DFT results

We ran r2SCAN meta-GGA on the lanthanum rhodium germanide La₂RhGe₃ [#25] and found that its absorptive part of the interband relative permittivity at 3 eV is 12 and its absorptive part of the interband relative permittivity at 5 eV is 9.9.
We ran r2SCAN meta-GGA on the Ca-Ir-Ga-Sn compound CaIrGaSn [#12] and found that its absorptive part of the interband relative permittivity at 0.5 eV is 43, its absorptive part of the interband relative permittivity at 0.75 eV is 28, its absorptive part of the interband relative permittivity at 1 eV is 22, its absorptive part of the interband relative permittivity at 1.25 eV is 19, its absorptive part of the interband relative permittivity at 1.5 eV is 18 and its absorptive part of the interband relative permittivity at 2 eV is 14.